Within DFT (PBEsol), CoB [#62] is found to have a conventional cell volume of 60.14 Å³, a number of formula units Z of 4 and a volume per atom of 7.518 Å³. Within DFT (r2SCAN), LaCoGeH [#129] is found to have a conventional cell volume of 129.8 Å³ and a number of atoms in the cell of 8. In2SiGeO7 [Imma] was studied in SevenNet-0+D3(BJ) (machine-learned potential), where its conventional cell volume equals 451.6 Å³, its number of formula units Z equals 4 and its volume per atom equals 10.26 Å³. Rb4Bi3SbSe8 [R-3m] was studied in r2SCAN+rVV10, where its conventional cell volume (hexagonal axes) equals 1503 Å³ and its number of formula units Z equals 3. Ba2Pd4H [F-43m] was studied in DFT (r2SCAN), where its conventional cell volume equals 545.4 Å³ and its number of atoms in the cell equals 28. Within DFT (PBE), omega-Ta is found to have a conventional cell volume (3 atoms) of 55.91 Å³. Within DFT (r2SCAN), hausmannite (Mn3O4) is found to have a conventional cell volume of 311.4 Å³ and a number of formula units Z of 4. Hf4N3 [#139] was studied in PET-OMat-S (machine-learned potential), where its conventional cell volume (Z = 2) equals 185.8 Å³. Within DFT (r2SCAN), La2NiPd3Ga4 [#115] is found to have a conventional cell volume (Z = 1) of 191.3 Å³. Within r2SCAN+rVV10, Mg3CdSe4 [C2/m] is found to have a conventional cell volume of 335.0 Å³ and a number of atoms in the cell of 16. MgV2O6 [C2] was studied in DFT (r2SCAN), where its conventional cell volume (Z = 2) equals 402.3 Å³. K2AgAuTe2 [#187] was studied in hybrid DFT (HSE06), where its conventional cell volume equals 193.4 Å³, its number of atoms in the cell equals 6 and its volume per atom equals 32.23 Å³.